DFT results

We ran r²SCAN+U on V$_{2}$MoO$_{4}$ [Cc] and found that its volume is 10.8 Å³/atom.
When Pt$_{2}$Cu$_{3}$ [R$\bar{3}$m] is calculated with rVV10, the volume is 14.0 Å³/atom.
We ran r²SCAN+U on CsPdPuCl$_{6}$ [P312] and found that its volume is 35.2 Å³/atom.
We ran DFT-r2SCAN on Ca$_{8}$PtAu$_{2}$ [C2/m] and found that its volume is 34.3 Å³/atom.
When SrCoPd [P4/nmm] is calculated with DFT-r2SCAN, the volume is 22.5 Å³/atom.
We ran DFT-r2SCAN on Mg$_{2}$TiO$_{2}$(BO$_{3}$) [Pbam] and found that its volume is 9.7 Å³/atom.
When Hg$_{2}$ZnSe$_{2}$Te [I$\bar{4}$m2] is calculated with PET-OMat-S (machine-learned potential), the volume is 30.1 Å³/atom.
We ran DFT-PBEsol on Sn$_{2}$Cd$_{3}$SSe$_{4}$ [R3m] and found that its volume is 23.3 Å³/atom.
We ran r²SCAN+rVV10 on AsF [Cmce] and found that its volume is 17.4 Å³/atom.
We ran DFT-r2SCAN on YPt2GaGe [P4/nmm] and found that its volume is 18.4 Å³/atom.
When La$_{4}$O$_{3}$Br$_{4}$ [Pmm2] is calculated with DFT-r2SCAN, the volume is 23.4 Å³/atom.
We ran PET-OMAD-S (machine-learned potential) on LaAuGa$_{6}$ [P4/mmm] (under 15 GPa pressure) and found that its volume is 16.8 Å³/atom.